Crystal & Symmetry & Case & Method & Magnetic moment [μB per atom] \\
\hline
Ce₂AuZnSi₂ & P6̄m2 & - & HSE & 0.49 \\
Hf₅Co₄In & P4/mmm & - & r²SCAN & 0.00 \\
Li4Ni3Mn(PO4)4 & Pm & - & r2SCAN+U & 0.11 \\
MnAl & Pmma & (100) surface, film thickness 14.9 Å & r²SCAN & 1.53 \\
NbMoPt₆ & P4/mmm & (001)-plane biaxial strain: -1.5% & MN15-L & 0.40 \\
kotulskite (PdTe) & - & - & GGA-PBEsol & 0.00 \\
cubic Cu₃B₇O₁₃Cl boracite & - & - & r²SCAN & 0.00 \\
Sr2CaO3 & Fddd & - & r²SCAN & 0.00 \\
Gd₂OSeF₂ & P6₃/m & - & r²SCAN & 0.00 \\
Co2RuNi2Al5 & P4mm & -1.5% uniaxial strain along [001] & r²SCAN & 0.08 \\
CaAgCuF₆ & P3̄1c & - & r²SCAN & 0.00 \\
La₂Co₂RhNi & C2/m & - & GGA-PBEsol & 0.19 \\
CoPtNi₃ & I4mm & (110) surface, film thickness 7.3 Å & HISS & 0.99 \\
TaW₄C₅ & P6₃/mmc & - & r²SCAN & 0.00 \\
chalcopyrite MgSnP₂ & - & - & r2SCANh & 0.00 \\
Ga2CrMoO6 & C2/c & - & r2SCAN+U & 0.00 \\
KTl₃U₂Te₆ & C2/m & - & r2SCAN+rVV10 & 0.00 \\
BaCeNi₂As₂ & P3̄m1 & - & r²SCAN & 0.00 \\
YMgCrS₄ & Imma & - & r²SCAN & 0.00 \\
Sr3MoO6 & R-3 & - & r²SCAN & 0.00 \\
AgMnTe2 & P1 & - & r2SCAN+rVV10 & 0.00 \\
Zr₃VSb₂As₂ & P6̄m2 & - & r²SCAN & 0.23 \\
YCu₆Ga₆ & Immm & - & r²SCAN & 0.00 \\
FeAl₂Cl₈ & C2/m & - & r2SCAN+U+rVV10 & 0.00 \\